We ran DFT (LDA) on monoclinic Ca2V2O7 (calcium pyrovanadate) (space group C2/m) (remark: doubtful) and found that its me* is 1.94 mₑ.